r2SCAN+rVV10 run on K2MgS5Sc2 (R3m) finished: volume of the conventional unit cell (hexagonal axes) = 657.6 Å³, number of atoms in the cell = 30
r2SCAN+rVV10 run on NPdTi3 (I4/mcm) finished: unit cell volume = 271.4 Å³, number of formula units Z = 4
r2SCAN run on phi-AgIn2 (I4/mcm) finished: cell volume V = 269.3 Å³, number of atoms in the cell = 12
r2SCAN+U run on Zn5Ni24RuO30 (C2/m) finished: volume of the unit cell = 1116 Å³, number of atoms in the cell = 120, volume per atom = 9.300 Å³
PBEsol run on Ag2GeHgS2SeTe (P1) finished: unit-cell volume = 200.2 Å³, number of atoms in the cell = 8, volume per atom = 25.03 Å³
PET-OMAD-S (machine-learned potential) run on GaN2Sc (Imma) finished: unit cell volume = 331.7 Å³, number of formula units Z = 8
r2SCAN run on ZrAs2 (P4/nmm) finished: unit-cell volume (Z = 2) = 115.7 Å³
r2SCAN+rVV10 run on ordered Na0.5Li1.5SrSe2 (Cm) finished: volume of the unit cell = 482.9 Å³, number of atoms in the cell = 20
r2SCAN run on Sr2Pt2Al (Fdd2) finished: conventional cell volume (40 atoms) = 963.6 Å³, volume per atom = 24.09 Å³
PBEsol run on Cu6SnGe (Pmm2) finished: conventional cell volume = 104.3 Å³, number of atoms in the cell = 8, volume per atom = 13.04 Å³
mBEEF run on Ru2IrNiAl4 (Pmm2) finished: cell volume V = 101.9 Å³, number of atoms in the cell = 8, volume per atom = 12.74 Å³
HSE06 run on Cd3SSn2Te4 (R3m) finished: conventional cell volume (hexagonal axes, Z = 3) = 1072 Å³